DFT results

## tetragonal CuZn2AlTe4 (space group I-42m, no. 121), lithium substitutional on zinc, in the growth that favours it most
r²SCAN+rVV10 with HSE06 band edges results
formation energy with Fermi level in mid gap: -0.26 eV

## tetragonal Ti5Re3OsPd (space group P4mm, no. 99)
r2SCAN results
net moment: 0.0 μB per atom

## rhombohedral YScMg2Ag4 (space group R-3m, no. 166), (01-18)-oriented surface, YScMg2Ag4-terminated, with YScMg2Ag4 beneath
r2SCAN results
tensile surface stress averaged over directions: 0.8 N/m

## tetragonal Zr2PdZn (space group P4/mmm, no. 123)
r2SCAN results
interband ε2 (3 eV): 10
interband ε2 (5 eV): 7.5

## tetragonal Sr2YPt4In3 (space group P-4m2, no. 115)
r2SCAN results
colour CIELAB (L*): 77
colour CIELAB (a*): 3
colour CIELAB (b*): 9
colour CIELAB (C*): 10

## trigonal PdPtMnTe6 (space group P312, no. 149)
HSE06 results
calculated band gap: 0.0 eV

## IrCo4Ni2 (space group R3m)
r2SCAN results
lattice constant a: 2.549 Å
lattice constant c: 42.70 Å
density: 11.31 g/cm³
mean distance to the nearest neighbour: 2.472 Å
shortest distance between two atoms: 2.446 Å

## tetragonal Pb2OF2 (space group P4_2/nmc, no. 137), (100)-oriented surface, 16.3 Å film
HSE06 results
surface energy: 0.2 J/m²

## AgYGaSn (space group Pmmm)
r²SCAN+rVV10 results
density of states within about 0.2 eV of the Fermi level: 0.330 states/eV per atom
mean Fermi velocity: 8.415 10⁵ m/s

## borcarite Ca4Mg[B4O6(OH)6](CO3)2
r²SCAN+rVV10 results
hole mass (along b): 4.3 m_e
hole mass (at 2° from c): 4.8 m_e

## orthorhombic NaTl4Br5 (space group Immm, no. 71)
r²SCAN+rVV10 results
mean electron mass: 0.45 electron masses

## hexagonal ScHf2B6 (space group P6/mmm, no. 191)
r2SCAN results
colour CIELAB (L*): 72
colour CIELAB (a*): 0.00
colour CIELAB (b*): -5
colour CIELAB (C*): 5

## orthorhombic Fe3B (space group Pnma)
r²SCAN with spin–orbit coupling results
spin magnetisation: 2.10 T
experiment: Fe3B (phase not stated): saturation magnetisation = 1.6 T (298 K)

## monoclinic C12H10Li2O6 (space group C2/c, no. 15)
r²SCAN+rVV10 results
energy above hull: 117 meV/atom
cohesive energy: 5.20 eV/atom
density: 1.52 g/cm³

## Ti2Au8Al (space group Immm)
r2SCAN results
nearest neighbours (Au–Al): 2.54 Å
nearest neighbours (Au–Au): 2.78 Å
nearest neighbours (Ti–Au): 2.78 Å

## Sr2GaTaO6 (space group Fm-3m)
r2SCAN results
remark: has imaginary modes
electronic permittivity: 4.16
refractive index: 2.04
birefringence: 0.000
reflectance below the gap: 0.117
electronic polarisability: 15.0 Å³ per formula unit
highest polar longitudinal frequency: 767 cm-1

## orthorhombic SiSF2 (space group Pnna, no. 52)
HSE06 results
calculated band gap: 5.3 eV

## hexagonal Ti6Bi2As (space group P-62m, no. 189)
r2SCAN results
mean Bader basin volume (Ti): 13.5 Å³
mean Bader basin volume (Bi): 31.9 Å³
mean Bader basin volume (As): 23.5 Å³

## ScTaSbO6 (space group P42nm)
HSE06 results
calculated band gap: 0.0 eV

## monoclinic CCl3F3Si (space group C2/m, no. 12), at 3 GPa
DSH results
calculated band gap: 10.2 eV

## orthorhombic Cs4Au2BiSb (space group Amm2, no. 38)
HSE06 results
lowest optical phonon at the zone centre (negative if imaginary): 23.19 cm⁻¹

## monoclinic Ca4FeGa3O10 (space group P2_1/c, no. 14)
r²SCAN+U shifted to the HSE06 gap results
refractive index at long wavelengths: 1.89
electronic permittivity: 3.58
refractive index at 589 nm: 1.93
birefringence at long wavelengths: 0.022
birefringence at 589 nm: 0.028
Abbe number: 29

## AgIn, (100)-cut slab, about 13 Å thick (on the ordered crystal's own axes), with Bi for the outermost In
PBEsol results
mean distance to the nearest neighbour: 2.836 Å
height between the outermost atoms: 11.93 Å
distance from a replaced site to the nearest atom of the rest of the film: 2.919 Å

## hexagonal LaMg14Al (space group P-6m2, no. 187)
r2SCAN results
colour CIELAB (L*): 93
colour CIELAB (a*): -1
colour CIELAB (b*): -1
colour CIELAB (C*): 1

## GaAs(100) (F-43m)/ZnGeAs2(100) (I-42d) junction, fit 2
r²SCAN+rVV10 results
work of separation: 2.08 J/m²
shortest distance across: 2.41 Å
interface dipole: 0.169 eV

## A-site-ordered perovskite PrCu3Mn4O12
r²SCAN+U results
absorption of a small sphere in water (400 to 700 nm): 7.7 μm²/μm³
absorption of a small sphere in water (700 to 1350 nm): 4.2 μm²/μm³

## SnTa2O6 (space group C2/c), Cl on O's site, site 8f at 0.07 0.08 0.59
r²SCAN with HSE06 band edges results
unpaired electrons (charge +1): 0.00
unpaired electrons (charge 0): 1
unpaired electrons (charge -1): 0.00

## hexagonal gold(III) fluoride (AuF3) (space group P6_122, no. 178)
r²SCAN+rVV10 results
shear modulus: 12.1 GPa
Young's modulus: 32.2 GPa
Poisson ratio: 0.33
density: 7.11 g/cm³
hydrostatic bulk modulus: 28.6 GPa
universal anisotropy index: 1.1
experiment: density = 6.75 g/cm³ (hexagonal, 298 K)

## hexagonal ScNi6Ge4 (space group P-6m2, no. 187), tin substitutional on germanium (9-fold site), 1 in 12
PBEsol results
density of states within about 0.4 eV of the Fermi level: 0.517 states/eV per atom

## monoclinic C13H16O4 (space group P2_1, no. 4)
r²SCAN+rVV10 results
energy of formation: -0.3 eV per atom

## Na14Cd2O9 (space group P-3), interstitial Na
HSE06 results
transition level above valence band (+1/0): 2.79 eV
transition level below conduction band (+1/0): 0.09 eV

## tetragonal LaZnGa6 (space group P4/mmm, no. 123)
r2SCAN results
electron phonon coupling lambda: 0.50
three lowest branches share of lambda: 28 %
superconducting temperature: 0.71 K
superconducting temperature anisotropic: 0.76 K
superconducting temperature by McMillan's formula: 0.84 K
superconducting temperature by Allen and Dynes formula: 0.85 K